formula; symmetry; method; result
N3 O1 Zr4; Cmmm, no. 65; DFT (r2SCAN); unit cell volume (16 atoms) 193.8 Å³
Br2 P2 Rb5; Cmce, no. 64; r2SCAN+rVV10; "cell volume 1284 Å³; number of formula units Z 4"
Zn2P2Se6; P-31m; r2SCAN+rVV10; unit-cell volume (Z = 1) 228.6 Å³
Ga2AlAs3; P3m1; DFT (LDA); unit cell volume (Z = 2) 265.0 Å³
Ga1 O3 Sc1; R3c, no. 161; DFT-PBEsol; cell volume V (hexagonal axes, 30 atoms) 321.5 Å³
Ge1 O4 Ti1; I-4m2, no. 119; rigid-ion Morse (force field); "unit cell volume 129.5 Å³; number of atoms in the cell 12; volume per atom 10.79 Å³"
Ge1 N4 Si2; P2_1/m, no. 11; DFT-PBEsol; "cell volume 157.0 Å³; number of formula units Z 2"
Ag1 Au2 Sn1; P4/mmm, no. 123; PET-OMat-S (machine-learned potential); "cell volume 79.33 Å³; number of formula units Z 1"
Ga2 Ge1 Nb5; I4/mcm, no. 140; DFT (r2SCAN); volume of the unit cell (32 atoms) 538.9 Å³
As2 In3 Sb1; P3m1, no. 156; AM05; "volume of the conventional unit cell 183.2 Å³; number of atoms in the cell 6"
Cd1 K2 S3 Te1 Th1; Pm, no. 6; DFT-PBEsol; volume of the unit cell (Z = 1) 230.1 Å³
La1 O3 Y1; P3m1, no. 156; DFT-PBEsol; conventional cell volume (5 atoms) 73.13 Å³
Ca1 Pb1 Se2; R-3m, no. 166; DFT-PBEsol; "unit-cell volume (hexagonal axes) 325.5 Å³; number of atoms in the cell 12"
PNO; I212121; DFT (LDA); "conventional cell volume (Z = 4) 147.1 Å³; volume per atom 12.26 Å³"
Ag2 Si2 Y5; Cmce, no. 64; DFT (r2SCAN); "volume of the unit cell 883.4 Å³; number of formula units Z 4; volume per atom 24.54 Å³"
defect chalcopyrite ZnIn2Te4; -; DFT-PBEsol; volume of the unit cell (Z = 2) 458.6 Å³
Cl6 Fr1 Rb1 Ti1; F-43m, no. 216; DFT (r2SCAN); "unit-cell volume 1093 Å³; number of atoms in the cell 36; volume per atom 30.35 Å³"
Hf3 Mo2 N6 W1; P-62m, no. 189; DFT-PBEsol; "volume of the conventional unit cell 126.9 Å³; number of atoms in the cell 12"
Hf5 Ta2; I4/mmm, no. 139; vdW-DF; "unit cell volume 304.6 Å³; number of atoms in the cell 14"
Ag1 Cu8; I4/mmm, no. 139; EAM (force field); "cell volume V 226.2 Å³; number of formula units Z 2"
Ga1 In1 Sb2; P3m1, no. 156; DFT-PBEsol; "conventional cell volume 126.3 Å³; number of formula units Z 1"
Al4 As4 Ge1 O18; P1, no. 1; DFT (r2SCAN); "unit cell volume 739.8 Å³; number of atoms in the cell 54"
Co3 Ga4; R-3m, no. 166; DFT (r2SCAN); "unit-cell volume (hexagonal axes) 269.8 Å³; number of atoms in the cell 21"
Mo3Ag2; C2/m; DFT (r2SCAN); unit cell volume (Z = 2) 160.3 Å³
Cd3 Mg1 Se1 Te3; Pm, no. 6; DFT-PBEsol; "unit cell volume 258.9 Å³; number of atoms in the cell 8"
As4 Hg1 Sc4 Se1; R3m, no. 160; DFT-PBEsol; "unit cell volume (hexagonal axes, 30 atoms) 836.2 Å³; volume per atom 27.87 Å³"
Al3 As1 Sb2; I-4m2, no. 119; r2SCAN+rVV10; "cell volume V 324.1 Å³; number of atoms in the cell 12; volume per atom 27.01 Å³"
ZrO(OH)2; P21/c; PBE0; unit-cell volume (Z = 4) 215.5 Å³
Ca1 Ra1 Se2; R-3m, no. 166; DFT (r2SCAN); "volume of the conventional unit cell (hexagonal axes, 12 atoms) 392.0 Å³; volume per atom 32.67 Å³"
Ca1 I3 Na1; Pnma, no. 62; PET-OMAD-S (machine-learned potential); cell volume (20 atoms) 760.6 Å³
Ba10 Bi4 O3; I4/mmm, no. 139; r2SCAN+rVV10; "unit cell volume (34 atoms) 1150 Å³; volume per atom 33.83 Å³"
Ba8 Bi1 Si6; Pbcn, no. 60; DFT (r2SCAN); "unit cell volume 2117 Å³; number of atoms in the cell 60"